First-principles data

DFT (r2SCAN) run on triclinic Cu2PO4 in P-1 finished: stiffness matrix element C24 = -5.7 GPa, stiffness matrix element C25 = 6.9 GPa, stiffness matrix element C26 = -9.4 GPa, stiffness matrix element C34 = -3.8 GPa, stiffness matrix element C35 = 14.0 GPa, stiffness matrix element C36 = -8.5 GPa